Computed values

Ga₅In₆Sn (C2/m, No. 12) by r²SCAN => number of 4p electrons per gallium atom in filled states 2.0, occupied Ga 4p band center relative to the Fermi level -3.45 eV, number of 5s electrons per tin atom in filled states 1.5, occupied Sn 5s band center relative to the Fermi level -6.64 eV, number of 5p electrons per tin atom in filled states 2.3, occupied Sn 5p band center relative to the Fermi level -2.71 eV
Fm-3m HoS(100) on Fm-3m CdO(100) by r²SCAN+rVV10 => shortest film–substrate distance 2.13 Å, interface dipole (ID) -0.85 eV
CsAuSeS2 (C2/c) by HSE => calculated lowest direct bandgap 2.72 eV, calculated electronic band gap E_g with SOC included 2.44 eV, calculated smallest direct gap including spin–orbit coupling (SOC) 2.71 eV
CoH₆Rb₃ (Fm-3m, No. 225) by PET-OMat-S (machine-learned potential) => formation energy from the elements -0.21 eV per atom
AsNY₂ (P4/mmm, No. 123), at 5 GPa by WC => lowest zone-centre optic mode frequency (negative when imaginary) -155.3 cm-1
AlAs, H interstitial migration, zinc-blende, singly positive by HSE => E_mig for diffusion in three dimensions 0.55 eV
Ba₃CoO₉Sn₂ (P-3m1, No. 164) by r²SCAN+U => total magnetic moment per atom 0.00 μB per atom
Al2SiSe (R-3m) by GGA-PBEsol => bulk modulus 83 GPa
Cu5Au7Sn (Imm2) by r²SCAN => ε″ (interband, 0.5 eV) 169, ε″ (interband, 0.75 eV) 82, ε″ (interband, 1 eV) 44, ε″ (interband, 1.25 eV) 28, ε″ (interband, 1.5 eV) 18, ε″ (interband, 2 eV) 13
ScZr2ZnN (P4/mmm) by r²SCAN => ε″ (interband, 3 eV) 16, ε″ (interband, 5 eV) 6.1
Ge₃Ni₁₂Pt (P4/mmm, No. 123) by r²SCAN => local magnetic moment on Pt 0.34 Bohr magnetons
ordered Sn₀.₅Ge₀.₅In₂Te₄ (C2/m, No. 12), isolated sheet, 1-layer-thick film by rVV10 (remark: doubtful: the cells may differ in a second way, such as a distortion that only some of them made, so their differences needn't come from the stated change) => calculated bandgap 0.00 eV
Cu2InAlSe2S2 (C2) by HSE => cell volume per atom 21.7 Å³ per atom
Ba₃Ga₂Zn₄ (C2/m, No. 12) by r²SCAN => formation energy from the elements -0.31 eV per atom
Ag(100)/SiO₂(100) (P4₃2₁2) interface, coincidence cell 4 by r²SCAN+rVV10 => shortest film–substrate distance 2.15 Å
ordered Cd₀.₅Zn₀.₅S (Pna2₁, No. 33) by r²SCAN shifted to the HSE06 gap => refractive index n (λ → ∞) 2.28, optical dielectric constant 5.22, refractive index n (λ = 589 nm) 2.40, Δn(λ → ∞) 0.019, birefringence (λ = 589 nm) 0.022, photon energy hν at the 1 per micron onset of direct absorption 2.73 eV
YbCu2Si2 (I4/mmm) by r²SCAN => number of 3p electrons per silicon atom in filled states 3.2, occupied Si 3p band center relative to the Fermi level -3.48 eV
face-centered cubic Pt(311), slab thickness = 4.7 Å by r²SCAN+SOC => work function 5.79 eV [observed: Pt (Fm-3m): work function 5.32 eV (Richardson plot, thermionic emission)]
AlC₃Ta₄ (P6₃/mmc, No. 194) by r²SCAN+rVV10, corrected for spin-orbit coupling => formation energy from the elements -0.68 eV per atom
Hf₃Sb₂Zr₂ (C2/m, No. 12) by r²SCAN => average atomic basin volume of hafnium from Bader analysis 20.2 Å^3, average atomic basin volume of zirconium from Bader analysis 18.9 Å^3, average atomic basin volume of antimony from Bader analysis 30.2 Å^3
Ga₂SSe₂ (I4₁md, No. 109), neutral S antisite on the Se site, 50-atom supercell, referenced to the pure elements by LDA (remark: doubtful: it includes the strain energy of another functional's geometry) => energy of formation -0.36 eV
Mn₂NiO₆Tl₂(0001) (R-3, No. 148) by r²SCAN => surface ionization energy 4.28 eV
Nb₂O₁₂Sc₅ (C2/m, No. 12), under biaxial strain of -1.5% in the (100) plane, other dimensions fixed by HSE => calculated bandgap 0.00 eV
CLa₂N₂O₂ (P6₃/mmc, No. 194) by r²SCAN => number of 2p electrons per oxygen atom in filled states 4.7, occupied O 2p band center relative to the valence band maximum -1.67 eV, number of 2p electrons per nitrogen atom in filled states 3.9, occupied N 2p band center relative to the valence band maximum -2.59 eV